First-principles data

orthorhombic HRhTe2 in Pmn21; DFT-LDA; conventional cell volume: 165.3 Å³; number of formula units Z: 2; volume per atom: 20.67 Å³
Ti4Nb4Si5Ge3 in Pm; DFT (PBEsol); conventional cell volume: 245.5 Å³; number of formula units Z: 1
CaTi2In3Ga in Fmm2; r2SCAN meta-GGA; volume of the conventional unit cell: 588.8 Å³; number of formula units Z: 4
rhombohedral Sn2SbTe2 in R3m; r2SCAN meta-GGA; unit cell volume (hexagonal axes): 987.6 Å³; number of formula units Z: 6
orthorhombic GeBi2S2Te2 in Imm2; PET-OMat-S (machine-learned potential); unit cell volume: 479.6 Å³; number of atoms in the cell: 14
Ca2LiGe in F-43m; MS2; unit cell volume (16 atoms): 388.4 Å³; volume per atom: 24.28 Å³
hexagonal PtLa in P63/mmc; DFT (PBE); cell volume V: 107.8 Å³; number of atoms in the cell: 4; volume per atom: 26.94 Å³
tetragonal WTi2Zr in P4/mmm; EAM (force field); cell volume (4 atoms): 71.79 Å³
cubic AuSrP in P213; r2SCAN meta-GGA; cell volume: 289.9 Å³; number of atoms in the cell: 12
orthorhombic AlRu3NbTi in Amm2; HSE06 hybrid DFT; conventional cell volume: 172.3 Å³; number of formula units Z: 2
cubic SnPdMgLi in F-43m; r2SCAN+rVV10; unit cell volume (Z = 4): 266.7 Å³
trigonal Sn2SSe2Te in P3m1; PBE+D3(BJ); volume of the conventional unit cell: 153.8 Å³; number of formula units Z: 1; volume per atom: 25.63 Å³
HfWO5 in Pmn21; MACE-MPA-0 (machine-learned potential); unit cell volume (Z = 2): 206.3 Å³; volume per atom: 14.73 Å³
tetragonal PuSi3 in P4/mmm; DFT (PBEsol); cell volume V (4 atoms): 62.90 Å³; volume per atom: 15.72 Å³
La2Cu2O5 in Pbam; DFT (PBE); volume of the unit cell (Z = 2): 228.6 Å³
tetragonal CdK2I2F2 in I4/mmm; optB86b-vdW; unit cell volume (14 atoms): 371.8 Å³
CuAu-ordered GaAlAs2 in P-4m2; PBE+D4; unit cell volume: 91.52 Å³; number of formula units Z: 1
trigonal PtOsBaO6 in P-31c; MACE-MPA-0 (machine-learned potential); unit cell volume (18 atoms): 286.1 Å³
CeAgCd2 in P42/mmc; SevenNet-0 (machine-learned potential); volume of the unit cell: 387.2 Å³; number of atoms in the cell: 16; volume per atom: 24.20 Å³
delta-Ni2Al3; PET-OMat-S (machine-learned potential); unit cell volume (Z = 1): 69.02 Å³
monoclinic AlSrP2O8 in C2/m; r2SCAN meta-GGA; unit cell volume: 296.2 Å³; number of formula units Z: 2
hexagonal AlTa2TiB4 in P63/mmc; r2SCAN meta-GGA; conventional cell volume (Z = 2): 174.9 Å³
tetragonal Co2BaAs2 in I4/mmm; SevenNet-l3i5 (machine-learned potential); volume of the conventional unit cell (Z = 2): 201.5 Å³
CrB-type strontium monosilicide; SevenNet-l3i5 (machine-learned potential); unit cell volume: 222.8 Å³; number of formula units Z: 4
cubic Al2CoTi in Fm-3m; PET-OMat-S (machine-learned potential); unit cell volume: 222.7 Å³; number of formula units Z: 4; volume per atom: 13.92 Å³
orthorhombic PdMnF4 in Cmmm; DFT (PBEsol); cell volume V (Z = 2): 158.2 Å³; volume per atom: 13.18 Å³
cubic IrSr2 in Fm-3m; r2SCAN meta-GGA; unit-cell volume: 375.2 Å³; number of atoms in the cell: 12
cubic RuZrBa2O6 in Fm-3m; DFT (PBEsol); volume of the unit cell (Z = 4): 538.8 Å³; volume per atom: 13.47 Å³
tetragonal Ni5Cr in P4/mmm; PET-OMat-S (machine-learned potential); volume of the unit cell (Z = 1): 64.97 Å³
trigonal LaBa3Sb2O9 in P-3m1; r2SCAN meta-GGA; unit cell volume (Z = 1): 239.7 Å³
monoclinic Bi5K11O11 in Cm; r2SCAN+rVV10; volume of the conventional unit cell: 1173 Å³; number of formula units Z: 2
orthorhombic tantalum pentoxide in Cmmm; PET-MAD-S 1.6 (machine-learned potential); unit cell volume (Z = 2): 193.0 Å³